Calculated properties

At the HSE06 + SOC level, holes in Ag3(SO4)F [P-43m] shows a Seebeck coefficient at 300 K and a carrier concentration of 1e+18 cm⁻³ of 625 μV K⁻¹, a Seebeck coefficient at 300 K and a carrier concentration of 1e+19 cm⁻³ of 427 μV K⁻¹, a Seebeck coefficient at 300 K and a carrier concentration of 1e+20 cm⁻³ of 235 μV K⁻¹ and a Seebeck coefficient at 300 K and a carrier concentration of 1e+21 cm⁻³ of 87 μV K⁻¹.

According to DFT (r2SCAN), tetragonal In4BiSb3 [No. 107] (pressure: 1.5 GPa) has an electronic density of states near the Fermi level (within about 0.2 eV) of 0.271 states/eV per atom.

According to hybrid DFT (HSE06), triclinic Ti5O9 [No. 2] has a maximum magnitude of the atomic-sphere moment μ(Ti) of 0.64 Bohr magnetons.

According to DFT (r2SCAN), triclinic HfNbSi2 [No. 1] has a volume of 16.5 Å^3/atom.

According to DFT (r2SCAN), MgNbNi4 [F-43m] has an Im ε_inter at ħω = 0.5 eV of 156, an Im ε_inter at ħω = 0.75 eV of 73, an Im ε_inter at ħω = 1 eV of 53, an Im ε_inter at ħω = 1.25 eV of 38, an Im ε_inter at ħω = 1.5 eV of 32 and an Im ε_inter at ħω = 2 eV of 22.

At the DFT (r2SCAN) level, CaCu5-type LaCo5 shows an elongation of the equilibrium crystal shape of 1.149, an equilibrium crystal shape (ECS) flatness of 1, an area fraction of the dominant facet family in the Wulff shape of 33 %, a mean surface energy of the equilibrium morphology of 1.60 J/m² and a sphericity (Wulff construction) of 0.97.

At the DFT (r2SCAN) level, hexagonal CaNi2Al3 [No. 191] shows a formation energy of -0.48 eV per atom.

According to hybrid DFT (HSE06), tetragonal PbCdF4 [No. 123] has a theoretical lowest direct band-gap energy E_dir of 5.179 eV and an orientationally averaged effective hole mass (harmonic average) of 2.266 m₀.

At the DFT (r2SCAN) level, InB3Sb2As2 [Amm2] (-1.5% biaxial strain in the (001) plane) shows a lowest ω_opt(Γ) (< 0 if imaginary) of 20.35 cm^-1.

At the r2SCAN+rVV10 level, AgS2O6F2 [P-1] shows a m_e* at 2° from a of 3.8 m₀.

At the hybrid DFT (HSE06) level, Cr at the Li position in rhombohedral Li4TaNb3O12 [No. 146] (Wyckoff site 3a, x = 0, y = 0, z = 0.5) (remark: further charges may be stable) shows a FWHM at 300 K of the luminescence from electron capture by a centre of charge +3 of 0.75 eV.

According to DFT (r2SCAN), La3MgZn2 [P4/mmm] has an orbital-resolved DOS at E_F for La 5d (eV⁻¹ per La atom) of 1.43, an orbital-resolved DOS at E_F for La 4f (eV⁻¹ per La atom) of 0.12 and an orbital-resolved DOS at E_F for Zn 3d (eV⁻¹ per Zn atom) of 0.021.